formula & symmetry & case & method & remark & result \\
\hline
Hf5Mg & P-62m & - & DFT (r2SCAN) & - & cell volume per atom 22.1 Å^3/atom \\
h-boron nitride & P6_3/mmc & W replacing B, in the growth that favours it most & r²SCAN+rVV10 with HSE06 band edges & - & E_form at the VBM (q = +3) 2.50 eV; E_form at the VBM (q = +2) 2.29 eV; E_form at the VBM (q = +1) 3.31 eV; E_form at the VBM (q = 0) 6.36 eV; E_form at the VBM (q = -1) 10.12 eV; E_form at the VBM (q = -2) 15.53 eV \\
Sn2(SO4)3 & P-1 & - & DFT (r2SCAN) & - & elastic stiffness C44 19.3 GPa; elastic stiffness C55 22.0 GPa; elastic stiffness C66 25.9 GPa; elastic stiffness C14 -4.4 GPa; elastic stiffness C15 0.3 GPa; elastic stiffness C16 -4.2 GPa \\
InRh5Nb4 & P4/mmm & - & DFT (r2SCAN) & - & ρ × λ (worst axis) 10.9 ×10⁻¹⁶ Ω m² \\
Cu3HoPb2Sr2O8 & P2_1/c & - & DFT (r2SCAN) & 4f levels left out & calculated minimum direct band gap 0.76 eV; calculated band gap including spin-orbit coupling 0.49 eV \\
Nb3As & Pm-3n & - & DFT-PBEsol & - & density of electronic states g(E) within roughly 0.2 eV on either side of the Fermi level 0.573 states/eV per atom \\
NiFr2F4 & I4/mmm & - & r²SCAN+U & - & splitting between the top valence band and the next same-spin band 0.00 eV \\
VAs2O7 & P2_1 & at 600 K & r²SCAN+U & - & lattice thermal conductivity κ_L in the a direction 2.1 W/(m·K); lattice thermal conductivity κ_l in the b direction 1.4 W/(m·K); lattice thermal conductivity along [001] 1.7 W/(m·K) \\